Calculated properties

Within r2SCAN, trigonal Hf2Rh3Sn (P-3m1, #164) is found to have a G of 27.2 GPa, a tensile modulus of 77.7 GPa, a Poisson ratio of 0.43, a density of 12.7 g/cc, a bulk modulus (K) of 178 GPa and a universal elastic anisotropy (A_U) of 5.1.

Within r²SCAN+rVV10, triclinic C20H14CuN10O14S4 (P-1, #2) is found to have a G of 6.5 GPa, a tensile modulus of 16.8 GPa, a Poisson ratio of 0.30, a density of 1.90 g/cc, a bulk modulus (K) of 13.5 GPa and a universal elastic anisotropy (A_U) of 4.3.

Tl(HF)2(AsF6)F2 (P21/c) was studied in r²SCAN+rVV10, where its G equals 9.3 GPa, its tensile modulus equals 24.8 GPa, its Poisson ratio equals 0.34, its density equals 4.74 g/cc, its bulk modulus (K) equals 24.2 GPa and its universal elastic anisotropy (A_U) equals 7.0.

Within r2SCAN, beta-zinc metaphosphate is found to have a G of 17 GPa and a tensile modulus of 44 GPa.

Within r2SCAN, ZnBeSe2 (Pmc21) is found to have a G of 40.0 GPa, a tensile modulus of 101 GPa, a Poisson ratio of 0.26, a density of 4.86 g/cc, a bulk modulus (K) of 71.5 GPa and a universal elastic anisotropy (A_U) of 0.20.

Within r2SCAN, cubic Nb3W5 (Im-3m, #229) is found to have a G of 103 GPa and a tensile modulus of 273 GPa.

Within r2SCAN, tetragonal Ca2NiRh4As3 (P-4m2, #115) is found to have a G of 42.2 GPa, a tensile modulus of 115 GPa, a Poisson ratio of 0.36, a density of 7.46 g/cc, a bulk modulus (K) of 135 GPa and a universal elastic anisotropy (A_U) of 0.12.

Within r2SCAN, triclinic WMo2 (P-1, #2) is found to have a G of 138 GPa, a tensile modulus of 357 GPa, a Poisson ratio of 0.29, a density of 13.2 g/cc, a bulk modulus (K) of 288 GPa and a universal elastic anisotropy (A_U) of 0.15.

cubic RhPdCu2 (Fm-3m, #225) was studied in r2SCAN, where its G equals 35 GPa and its tensile modulus equals 99 GPa.

Within r2SCAN, orthorhombic NiBe2B (Pnma, #62) is found to have a G of 102 GPa and a tensile modulus of 259 GPa.

Within r2SCAN, tetragonal AgZnIn4 (P4/mmm, #123) is found to have a G of 18.2 GPa, a tensile modulus of 49.1 GPa, a Poisson ratio of 0.35, a density of 7.40 g/cc, a bulk modulus (K) of 53.0 GPa and a universal elastic anisotropy (A_U) of 0.13.

tetragonal SrRhZn (P4/nmm, #129) was studied in r2SCAN, where its G equals 23.4 GPa, its tensile modulus equals 58.3 GPa, its Poisson ratio equals 0.24, its density equals 6.00 g/cc, its bulk modulus (K) equals 32.9 GPa and its universal elastic anisotropy (A_U) equals 1.4.

Mg8In2Sb (C2/m) was studied in r2SCAN, where its G equals 19.2 GPa, its tensile modulus equals 50.3 GPa, its Poisson ratio equals 0.31, its density equals 3.64 g/cc, its bulk modulus (K) equals 44.6 GPa and its universal elastic anisotropy (A_U) equals 0.15.

Within r2SCAN, Ag4(SO4)Te (P213) is found to have a G of 16.0 GPa, a tensile modulus of 42.7 GPa, a Poisson ratio of 0.34, a density of 6.51 g/cc, a bulk modulus (K) of 43.8 GPa and a universal elastic anisotropy (A_U) of 0.03.

triclinic Ag4Hg3Sn2Se9 (P1, #1) was studied in r²SCAN+rVV10, where its G equals 10 GPa and its tensile modulus equals 27 GPa.

Within r2SCAN, hexagonal Ca3AgIn3Sn2 (P-62m, #189) is found to have a G of 30.8 GPa, a tensile modulus of 76.4 GPa, a Poisson ratio of 0.24, a density of 5.70 g/cc, a bulk modulus (K) of 49.1 GPa and a universal elastic anisotropy (A_U) of 0.11.

Ba2Rh2In (C2/c) was studied in r²SCAN+rVV10, where its G equals 20 GPa and its tensile modulus equals 54 GPa.

MgS (F-43m) was studied in r²SCAN+rVV10, where its G equals 21 GPa and its tensile modulus equals 56 GPa.

Within r2SCAN, orthorhombic Fe3Ir5 (Cmmm, #65) is found to have a G of 140 GPa and a tensile modulus of 360 GPa.

Within r2SCAN, orthorhombic TbNiIn2 (Cmcm, #63) is found to have a G of 45.1 GPa, a tensile modulus of 116 GPa, a Poisson ratio of 0.28, a density of 9.01 g/cc, a bulk modulus (K) of 89.1 GPa and a universal elastic anisotropy (A_U) of 0.90.

Within r2SCAN, hexagonal HoNiAl (P-62m, #189) is found to have a G of 38.6 GPa, a tensile modulus of 103 GPa, a Poisson ratio of 0.33, a density of 7.87 g/cc, a bulk modulus (K) of 103 GPa and a universal elastic anisotropy (A_U) of 1.6.

FeB-type titanium monosilicide was studied in r2SCAN, where its G equals 106 GPa, its tensile modulus equals 259 GPa, its Poisson ratio equals 0.22, its density equals 4.28 g/cc, its bulk modulus (K) equals 154 GPa and its universal elastic anisotropy (A_U) equals 0.33. As measured, it has a Young's modulus of 214.84 GPa and a density of 4.34 g/cm³ (orthorhombic, printed as specific gravity).

triclinic MnNbF6 (P-1, #2) was studied in r²SCAN+U, where its G equals 15.5 GPa, its tensile modulus equals 33.1 GPa, its Poisson ratio equals 0.07, its density equals 3.66 g/cc, its bulk modulus (K) equals 8.5 GPa and its universal elastic anisotropy (A_U) equals 6.1.

NH4LiBeF4 (Pna21) was studied in r2SCAN, where its G equals 14.7 GPa, its tensile modulus equals 38.9 GPa, its Poisson ratio equals 0.32, its density equals 1.84 g/cc, its bulk modulus (K) equals 36.0 GPa and its universal elastic anisotropy (A_U) equals 0.24.

Within r²SCAN+rVV10, orthorhombic AgZn2InSe4 (Pmn21, #31) is found to have a G of 20 GPa and a tensile modulus of 53 GPa.

Within r2SCAN, La2NiN2 (I4/mmm) is found to have a G of 54.3 GPa, a tensile modulus of 141 GPa, a Poisson ratio of 0.30, a density of 7.11 g/cc, a bulk modulus (K) of 118 GPa and a universal elastic anisotropy (A_U) of 0.72.

monoclinic DyNi2B2 (C2/c, #15) was studied in r2SCAN, where its G equals 73.4 GPa, its tensile modulus equals 193 GPa, its Poisson ratio equals 0.32, its density equals 8.39 g/cc, its bulk modulus (K) equals 174 GPa and its universal elastic anisotropy (A_U) equals 0.87.

monoclinic Fe2Pd8Bi (C2/m, #12) was studied in r2SCAN, where its G equals 42.7 GPa, its tensile modulus equals 117 GPa, its Poisson ratio equals 0.37, its density equals 11.4 g/cc, its bulk modulus (K) equals 156 GPa and its universal elastic anisotropy (A_U) equals 0.92.

La3AgO (Cmcm) was studied in r²SCAN+rVV10, where its G equals 19.4 GPa, its tensile modulus equals 52.5 GPa, its Poisson ratio equals 0.35, its density equals 7.11 g/cc, its bulk modulus (K) equals 59.4 GPa and its universal elastic anisotropy (A_U) equals 0.23.

Within r2SCAN, BaSr3Zn4 (P4/mmm) is found to have a G of 17.9 GPa, a tensile modulus of 43.7 GPa, a Poisson ratio of 0.23, a density of 4.51 g/cc, a bulk modulus (K) of 26.5 GPa and a universal elastic anisotropy (A_U) of 0.07.

Within r2SCAN, half-Heusler MgNiBi is found to have a G of 41 GPa and a tensile modulus of 104 GPa.

orthorhombic TaVCr (Imma, #74) was studied in r2SCAN, where its G equals 99.2 GPa, its tensile modulus equals 261 GPa, its Poisson ratio equals 0.32, its density equals 11 g/cc, its bulk modulus (K) equals 235 GPa and its universal elastic anisotropy (A_U) equals 0.05.